Calculated properties

1. monoclinic SnGeSi<sub>2</sub>O<sub>8</sub> (No. 6), -1.5% biaxial strain in the (100) plane: HSE06@PBE calculated minimum direct energy gap 4.537 eV